Calculated properties

## Cu2S (copper sulfide) (space group Pnma)
HSE06 results
computed energy band gap: 0.85 eV
lab value: Cu2S (chalcocite, orthorhombic): band gap = 1.2 eV (direct)

## CaMgC4 (calcium magnesium carbide) (space group Cmmm)
r2SCAN results
computed energy band gap: 2.28 eV